Computed values

formula & symmetry & system & theory & remark & net spin moment [μ_B/atom] \\
\hline
double perovskite Cs2NaCeCl6 & - & - & r2SCAN+U & - & 0.10 \\
VIrSi & Pnma & - & DFT (r2SCAN) & - & 0.00 \\
RhCo2Pt2Al5 & P4/mmm, #123 & - & HISS & - & 0.27 \\
FeGa2Al & P6_3/mmc, #194 & - & DFT (r2SCAN) & - & 0.00 \\
MgZnBr4 & I41cd & - & DFT (r2SCAN) & - & 0.00 \\
Bi2CoPdO6 & P21/c & - & r2SCAN+U & - & 0.00 \\
Cu2ZnMn(AsO4)2 & C2/m, #12 & - & HSEsol & - & 0.00 \\
Mg3SbP & Pnma, #62 & - & r2SCAN+rVV10 & - & 0.00 \\
CuScS2 & Pnma, #62 & - & r2SCANh & - & 0.00 \\
ScMnRuSi2 & I-4m2, #119 & - & DFT (LDA) & - & 0.53 \\
KNaUF6 & P-3 & - & r2SCAN+U & - & 0.00 \\
LaNi4Ag & F-43m, #216 & constrained to the LaPt4Ag lattice & SCAN & - & 0.29 \\
CsTa14Nb4W16S4 & P4/mmm & - & DFT (r2SCAN) & the magnetic order is undecided & 0.02 \\
Cd4SeS3 & Pm-3m, #221 & - & hybrid DFT (HSE06) & - & 0.00 \\
Mn2FeAl3 & P4/mmm, #123 & sheared by +6.75% between the [001] and [110] axes & PBEsol+SOC & - & 0.69 \\
Ra2LaOsO6 & Fm-3m & - & DFT (PBEsol) & not the ground state & 0.28 \\
KScPuBr6 & P-31c, #163 & - & r2SCAN+U & - & 0.67 \\
LiV4O4F & I4/m, #87 & - & r2SCAN+U & - & 0.00 \\
Bi6TaO12 & R-3, #148 & - & DFT (r2SCAN) & - & 0.00 \\
CrNiRhIr & Pmm2 & - & DFT (r2SCAN) & - & 0.14 \\
TiCuGa & Immm, #71 & - & DFT (r2SCAN) & - & 0.00 \\
Rb2AgRhCl6 & P-3m1, #164 & - & r2SCAN+rVV10 & - & 0.00 \\
Y2Co3Si & R-3m, #166 & - & DFT (r2SCAN) & - & 0.46 \\
Fe3B2 & P4/mbm, #127 & - & DFT (r2SCAN) & - & 1.44 \\